First-principles data

We ran DFT (r2SCAN) on Ba20Ta8O39 (C2) and found that its convex hull distance ΔE_hull is 10 meV per atom, its cohesive energy (E_coh) is 6.35 eV atom⁻¹, its density of states at the Fermi energy is 0.06 per eV per atom, its γ_band is 10.0 mJ/(mol K²), its density is 7.05 g/cc and its formation energy per atom including spin-orbit coupling is -3.135 eV atom⁻¹.

We ran DFT (r2SCAN) on Eu2BiS4 (Pnma) and found that its convex hull distance ΔE_hull is 0.0 meV per atom, its cohesive energy (E_coh) is 4.28 eV atom⁻¹, its density of states at the Fermi energy is 1.13 per eV per atom, its γ_band is 18.69 mJ/(mol K²), its density is 6.22 g/cc and its formation energy per atom including spin-orbit coupling is -1.601 eV atom⁻¹.

We ran DFT (r2SCAN) on Sc10Al3Sb3 (P-62m) and found that its convex hull distance ΔE_hull is 13 meV per atom, its cohesive energy (E_coh) is 4.35 eV atom⁻¹, its density of states at the Fermi energy is 0.66 per eV per atom, its γ_band is 25.0 mJ/(mol K²), its density is 4.16 g/cc and its formation energy per atom including spin-orbit coupling is -0.684 eV atom⁻¹.

We ran DFT (r2SCAN) on Ca2CuGe (P21/m) and found that its convex hull distance ΔE_hull is 93 meV per atom, its cohesive energy (E_coh) is 3.44 eV atom⁻¹, its density of states at the Fermi energy is 0.50 per eV per atom, its γ_band is 4.68 mJ/(mol K²) and its density is 3.68 g/cc.

We ran DFT (r2SCAN) on Sr8AgZn2 (Cm) and found that its convex hull distance ΔE_hull is 78 meV per atom, its cohesive energy (E_coh) is 1.88 eV atom⁻¹, its density of states at the Fermi energy is 0.80 per eV per atom, its γ_band is 20.9 mJ/(mol K²) and its density is 3.29 g/cc.

We ran DFT (r2SCAN) on Cu3SnBr2F6 (C2/m) and found that its convex hull distance ΔE_hull is 57 meV per atom, its cohesive energy (E_coh) is 3.56 eV atom⁻¹, its density of states at the Fermi energy is 0.34 per eV per atom, its γ_band is 9.6 mJ/(mol K²), its density is 4.29 g/cc and its formation energy per atom including spin-orbit coupling is -1.650 eV atom⁻¹.

We ran DFT (r2SCAN) on CaRh4Sb2 (P42/mnm) and found that its convex hull distance ΔE_hull is 40 meV per atom, its cohesive energy (E_coh) is 4.70 eV atom⁻¹, its density of states at the Fermi energy is 0.59 per eV per atom, its γ_band is 9.80 mJ/(mol K²), its density is 8.95 g/cc and its formation energy per atom including spin-orbit coupling is -0.560 eV atom⁻¹.

We ran DFT (r2SCAN) on Sc6Co2Ge (Immm) and found that its convex hull distance ΔE_hull is 42 meV per atom, its cohesive energy (E_coh) is 4.53 eV atom⁻¹, its density of states at the Fermi energy is 0.47 per eV per atom, its γ_band is 9.90 mJ/(mol K²) and its density is 4.42 g/cc.